formula	symmetry	system	theory	isomeric shift of Sn referred to CaSnO₃ or SnO₂ [mm/s]	electric quadrupole splitting at the tin nucleus [mm/s]	tin electric field gradient (V_zz) [×10²¹ V/m²]	asymmetry parameter of the electric field gradient at Sn
GaSnSbO₆	P3̄1c	Mössbauer signal from 119Sn nuclei	r²SCAN	0.00	0.04	-0.50	0.00
Sn₄SbTe₅	I4/m	Mössbauer signal from 119Sn nuclei	r2SCAN+rVV10	3.41	0.18	-2.05	0.72
UFe₅Sn	Pnma	Mössbauer signal from 119Sn nuclei	r²SCAN	1.52	-0.51	5.58	0.85
Hf2Zn2Sn	Cmmm	119Sn Mössbauer spectrum	r²SCAN	1.56	1.11	11.7	0.98
Mg7Ga5Sn	Imm2	119Sn Mössbauer spectrum	r²SCAN	2.73	-0.47	5.64	0.08
YPtCuSn₂	I4̄m2	Mössbauer signal from 119Sn nuclei	r²SCAN	1.59	-0.66	7.46	0.62